Simulation summary

Formula; Space group; Method; Result; experiment
alpha-Fe₂O₃; R-3c; r2SCAN+U; "volumetric mass density 5.23 g cm⁻³; energy above the convex hull of competing phases -110 meV per atom"; density = 5.26 g/cm³ (hematite, specific gravity)
LiCaGa₄; P-6m2; r2SCAN; mean interband ε″ (800–2500 nm) 15; -